Er3Cu4Si4 (Immm) by r²SCAN -> vib. entropy (50 K) 31 J/(mol K), vib. entropy (100 K) 110 J/(mol K), vib. entropy (200 K) 246 J/(mol K), vib. entropy (298 K) 343 J/(mol K), vib. entropy (600 K) 526 J/(mol K), vib. entropy (1000 K) 664 J/(mol K)
orthorhombic Li4SnS4 by r²SCAN -> vib. entropy (50 K) 22.5 J/(mol K), vib. entropy (100 K) 70.2 J/(mol K), vib. entropy (200 K) 166.5 J/(mol K), vib. entropy (298 K) 240.3 J/(mol K), vib. entropy (600 K) 386.1 J/(mol K), vib. entropy (1000 K) 498.6 J/(mol K)
RbSbF6 (R-3) by r²SCAN -> vib. entropy (50 K) 40.8 J/(mol K), vib. entropy (100 K) 95.2 J/(mol K), vib. entropy (200 K) 179.2 J/(mol K), vib. entropy (298 K) 241.6 J/(mol K), vib. entropy (600 K) 366.4 J/(mol K), vib. entropy (1000 K) 464.8 J/(mol K)
Ag2In2Te3S (C2) by r2SCAN+rVV10 -> vib. entropy (50 K) 82.4 J/(mol K), vib. entropy (100 K) 169.6 J/(mol K), vib. entropy (200 K) 288.0 J/(mol K), vib. entropy (298 K) 364.0 J/(mol K), vib. entropy (600 K) 500.0 J/(mol K), vib. entropy (1000 K) 601.6 J/(mol K)